Calculated properties

Q: What does MACE-MPA-0 (machine-learned potential) give for V₂MoCr (Fm-3m) (+0.75% uniaxial strain along [110])?
A: The lowest zone-centre optic mode frequency (negative when imaginary) is 242.8 cm⁻¹.

Q: What does r²SCAN give for GaO (Imm2)?
A: The lowest zone-centre optic mode frequency (negative when imaginary) is 138.9 cm⁻¹.